DFT results

monoclinic PbRb2GeBr6 (P2_1/c) by r2SCAN+rVV10 → computed band gap 1.80 eV
orthorhombic Cu2SiSeS2 (Imm2), V_Cu defect by HSE06 → acceptor ionization energy (0/-1) 0.06 eV, charge-state transition level (0/-1) under the CBM 1.21 eV
trigonal Zn2Pd2MgLa (P-3m1) by r2SCAN → Fermi-level DOS projected onto La 5d orbitals (per eV per La atom) 0.79, Fermi-level DOS projected onto La 4f orbitals (per eV per La atom) 0.10, Fermi-level DOS projected onto Pd 4d orbitals (per eV per Pd atom) 0.14, Fermi-level DOS projected onto Zn 3d orbitals (per eV per Zn atom) 0.006
tetragonal NiCoPt6Fe4 (P4/mmm), 1/1 superlattice by HSE06 → net magnetic moment μ 1.57 μ_B/atom
orthorhombic TiDyO2N (Pna2_1), gap: HSE06, wavelength: 193, period: 100, width: 30, height: 150 by r2SCAN with the gap of HSE06, with independent particles → real part of the film's complex refractive index at 193 nm 2.32, thin-film extinction coefficient (k) at λ = 193 nm 0.97
triclinic ZrHf3O8 (P1) by r2SCAN → elastic tensor component C45 -0.6 GPa, elastic tensor component C46 -1.0 GPa, elastic tensor component C56 -1.4 GPa
monoclinic AuPO4 (gold(III) phosphate) (C2/c), (001) surface plane, top layer half a plane of Au, then O, from the bulk band edges by HSE06 → conduction band minimum below the vacuum level 4.11 eV
orthorhombic GaZnScGe (Pmmm) by r2SCAN → ε_2^inter(3 eV) 14, ε_2^inter(5 eV) 10
monoclinic Ga3V4Hf2N3 (C2/c) by r2SCAN → average Bader volume of Hf 13.5 Å3, average Bader volume of V 9.8 Å3, average Bader volume of Ga 18.5 Å3, average Bader volume of N 10.4 Å3
monoclinic CrClBr2 (C2/m), 2D form, 1-layer by LAK → net magnetic moment μ 0.75 μ_B/atom
Ba8Zr3Sb4O24 (I4/mmm), at 300 K by r2SCAN → phonon thermal conductivity along the a axis 4.2 W/(m K), κ_L along b 4.2 W/(m K), κ_L along c 3.6 W/(m K)
orthorhombic Ca4As3 (Pbam) by r2SCAN+rVV10 → modulus of rigidity 31 GPa, E-modulus 75 GPa
tetragonal La2BaS4 (I-42d), at 600 kelvin by r2SCAN+rVV10 → upper cut-off frequency enclosing 50% of the integrated spectral thermal conductivity κ(ω) 40 cm^-1, upper cut-off frequency enclosing 90% of the integrated spectral thermal conductivity κ(ω) 109 cm^-1
LuPaO4 (P4/mmm) by HSE06 → computed minimum direct energy gap 4.20 eV, computed fundamental gap including spin–orbit effects 3.90 eV, computed smallest same-k valence-to-conduction gap with SOC 4.16 eV
orthorhombic CaBa3Te4 (Cmmm) by r2SCAN (remark: without LO-TO splitting) → highest phonon wavenumber at q = 0 (without LO–TO splitting) 153 cm^-1
monoclinic Y3AsSe2 (C2/m) by PET-OMAD-S (machine-learned potential) → Γ-point frequency of the computational cell's topmost phonon branch 215.4 cm^-1